r2SCAN run on Al1 O6 Sc1 Zn3 [R3m] finished: rms atomic displacement of zinc per Cartesian direction at 0 K = 0.041 Å, rms atomic displacement of scandium per Cartesian direction at 0 K = 0.041 Å, rms atomic displacement of aluminum per Cartesian direction at 0 K = 0.043 Å, rms atomic displacement of oxygen per Cartesian direction at 0 K = 0.052 Å
r2SCAN run on cubic RbMgF3 finished: rms atomic displacement of rubidium per Cartesian direction at 0 K = 0.043 Å, rms atomic displacement of magnesium per Cartesian direction at 0 K = 0.050 Å, rms atomic displacement of fluorine per Cartesian direction at 0 K = 0.061 Å
r2SCAN+rVV10 run on Mo2Se3S [P3m1] finished: rms atomic displacement of molybdenum per Cartesian direction at 0 K = 0.032 Å, rms atomic displacement of selenium per Cartesian direction at 0 K = 0.037 Å, rms atomic displacement of sulfur per Cartesian direction at 0 K = 0.045 Å
r2SCAN run on LiAl(CN2)2 [Pbcn] finished: rms atomic displacement of lithium per Cartesian direction at 0 K = 0.094 Å, rms atomic displacement of aluminum per Cartesian direction at 0 K = 0.046 Å, rms atomic displacement of carbon per Cartesian direction at 0 K = 0.054 Å, rms atomic displacement of nitrogen per Cartesian direction at 0 K = 0.059 Å
r2SCAN run on NiSbSe [P213] finished: rms atomic displacement of nickel per Cartesian direction at 0 K = 0.042 Å, rms atomic displacement of antimony per Cartesian direction at 0 K = 0.036 Å, rms atomic displacement of selenium per Cartesian direction at 0 K = 0.040 Å
r2SCAN+U run on Ba4 Co3 Nb1 O12 [P1] finished: rms atomic displacement of barium per Cartesian direction at 0 K = 0.035 Å, rms atomic displacement of cobalt per Cartesian direction at 0 K = 0.034 Å, rms atomic displacement of niobium per Cartesian direction at 0 K = 0.031 Å, rms atomic displacement of oxygen per Cartesian direction at 0 K = 0.056 Å
r2SCAN+U run on O5 Sc2 V1 [P1] finished: rms atomic displacement of scandium per Cartesian direction at 0 K = 0.042 Å, rms atomic displacement of vanadium per Cartesian direction at 0 K = 0.037 Å, rms atomic displacement of oxygen per Cartesian direction at 0 K = 0.055 Å
r2SCAN+U run on Cr2 Ni3 O8 [C222_1] finished: rms atomic displacement of nickel per Cartesian direction at 0 K = 0.040 Å, rms atomic displacement of chromium per Cartesian direction at 0 K = 0.036 Å, rms atomic displacement of oxygen per Cartesian direction at 0 K = 0.055 Å